B5 F3 O7 Sr1 in Cmc2$_{1}$ by DFT-r2SCAN (remark: signs depend on the cell's orientation) => electrons' part of the Pockels coefficient (r51) 0.73 pm/V, electrons' part of the Pockels coefficient (r13) 0.71 pm/V, electrons' part of the Pockels coefficient (r33) -0.60 pm/V, electrons' part of the Pockels coefficient (r42) -0.28 pm/V, electrons' part of the Pockels coefficient (r23) -0.31 pm/V
Mg1 S2 Zn1 in P3m1 by DFT-r2SCAN (remark: signs depend on the cell's orientation) => electrons' part of the Pockels coefficient (r22) 0.90 pm/V, electrons' part of the Pockels coefficient (r13) -0.37 pm/V, electrons' part of the Pockels coefficient (r51) -0.37 pm/V, electrons' part of the Pockels coefficient (r33) 0.45 pm/V
In1 Sb1 Se3 in Cmc2$_{1}$ by r²SCAN and r²SCAN+rVV10 (remark: signs depend on the cell's orientation) => electrons' part of the Pockels coefficient (r33) -2.39 pm/V, electrons' part of the Pockels coefficient (r51) 2.06 pm/V, electrons' part of the Pockels coefficient (r13) 1.83 pm/V, electrons' part of the Pockels coefficient (r23) -0.46 pm/V, electrons' part of the Pockels coefficient (r42) -0.35 pm/V